{"compound": "ZrBr2Cl2", "space_group": "P2/c", "method": "r²SCAN+rVV10", "volume of the unit cell (10 atoms) [Å³]": 297.5, "volume per atom [Å³]": 29.75}
{"compound": "NpPaK2N4", "space_group": "P2/m", "method": "r²SCAN", "volume of the unit cell [Å³]": 140.8, "number of formula units Z": 1, "volume per atom [Å³]": 17.60}
{"compound": "MnLaBaO4", "space_group": "I4mm", "method": "GGA-PBEsol", "volume of the unit cell (14 atoms) [Å³]": 194.5}
{"compound": "ordered Hf2.5Zr0.5C2N", "space_group": "C2/m", "method": "r²SCAN", "volume of the unit cell [Å³]": 295.2, "number of atoms in the cell": 24}
{"compound": "Sn4PdNiAg10", "space_group": "Fmm2", "method": "r²SCAN", "volume of the unit cell [Å³]": 1153, "number of formula units Z": 4}
{"compound": "InRh5Y4", "space_group": "P4/mmm", "method": "r²SCAN", "volume of the unit cell [Å³]": 192.1, "number of atoms in the cell": 10}
{"compound": "SnTi3O", "space_group": "Pm-3m", "method": "r²SCAN", "volume of the unit cell (Z = 1) [Å³]": 74.45}
{"compound": "ordered Al0.5In0.5", "space_group": "P4/mmm", "method": "PET-OMat-S (machine-learned potential)", "remark": "doubtful: it relaxed to a cell whose proportions differ from the given one's by over 8%", "volume of the unit cell (2 atoms) [Å³]": 44.12}
{"compound": "TiVMoPt", "space_group": "F-43m", "method": "r²SCAN", "volume of the unit cell [Å³]": 235.8, "number of atoms in the cell": 16}
{"compound": "Ge3Se5F2", "space_group": "P2_1", "method": "optB86b-vdW", "volume of the unit cell (Z = 4) [Å³]": 993.2}
{"compound": "Ca5Ni2Sb", "space_group": "I4/mcm", "method": "GGA-PBE", "volume of the unit cell [Å³]": 867.5, "number of formula units Z": 4}
{"compound": "PtRh3Ba2", "space_group": "R-3m", "method": "r²SCAN+rVV10", "volume of the unit cell (hexagonal axes, Z = 3) [Å³]": 361.8, "volume per atom [Å³]": 20.10}
{"compound": "Cs6TeSO8F2", "space_group": "F-43m", "method": "PET-OMAD-S (machine-learned potential)", "volume of the unit cell [Å³]": 1762, "number of formula units Z": 4, "volume per atom [Å³]": 24.47}
{"compound": "beta-tin Ge", "space_group": "I41/amd", "method": "r²SCAN", "volume of the unit cell [Å³]": 74.86, "number of atoms in the cell": 4}
{"compound": "yttrium orthotantalate", "space_group": "P-4m2", "method": "MACE-MPA-0 (machine-learned potential)", "volume of the unit cell (6 atoms) [Å³]": 70.06, "volume per atom [Å³]": 11.68}
{"compound": "Mg3PbSe2Te2", "space_group": "Amm2", "method": "GGA-PBEsol", "volume of the unit cell (16 atoms) [Å³]": 490.1}